Pr3TaO4Br6 (space group P6_3/m, hexagonal) by r2SCAN+rVV10 (remark: 4f moments left out) → net magnetic moment per formula unit 0.00 μB
MnFe2Ni (space group P4/mmm, tetragonal) by PBE (remark: doubtful) → net magnetic moment per formula unit 2.67 μB
Na3AgAu2Se3 (space group Pnma, orthorhombic) by r2SCANh → net magnetic moment per formula unit 0.00 μB
CuFeO(PO4) (space group Pnma, orthorhombic) by r2SCAN → net magnetic moment per formula unit 0.00 μB
SrSiF6 (space group R-3m) by r2SCAN+rVV10 → net magnetic moment per formula unit 0.00 μB
Zr3Rh (space group I-42m, tetragonal) by r2SCAN (remark: the magnetic order is undecided) → net magnetic moment per formula unit 0.26 μB
Ti17O24N6 (space group C2, monoclinic) by r2SCAN+U → net magnetic moment per formula unit 0.00 μB
Sr4Co3IrO12 (space group Im-3m, cubic) by r2SCAN → net magnetic moment per formula unit 12.27 μB
La4Ir11 (space group C2/m, monoclinic) by r2SCAN → net magnetic moment per formula unit 0.00 μB
Ba2MoO5 (space group P4mm, tetragonal) by optB86b-vdW → net magnetic moment per formula unit 0.00 μB
Zr2VS2Se4 (space group P3m1, trigonal) by r2SCAN+D3(BJ) (remark: another spin order may be lower) → net magnetic moment per formula unit 1.05 μB
Ag2CoSnS4 (space group I-4) by PBEsol → net magnetic moment per formula unit 0.00 μB